formula, space group, system, method, remark, result
SrPt2Zn2, P4/nmm, -, DFT (r2SCAN), -, absorptive part of the interband relative permittivity at 0.5 eV 43; absorptive part of the interband relative permittivity at 0.75 eV 34; absorptive part of the interband relative permittivity at 1 eV 39; absorptive part of the interband relative permittivity at 1.25 eV 37; absorptive part of the interband relative permittivity at 1.5 eV 32; absorptive part of the interband relative permittivity at 2 eV 18
1T-TaSe2–HfS2 monolayer interface, -, -, r²SCAN+rVV10, -, unrelaxed work of adhesion 0.252 J/m²; interfacial separation d_int 3.35 angstrom; WF of the contact 4.84 eV
L12 PdCu3, -, external pressure of 1.5 GPa, MEAM (force field), without LO-TO splitting, top zone-centre optical mode 217 cm^-1
Li2CN2, I4/mmm, -, DFT (r2SCAN), -, effective hole mass parallel to the ab plane 2.9 m_0; effective hole mass along the crystallographic c axis 0.62 m_0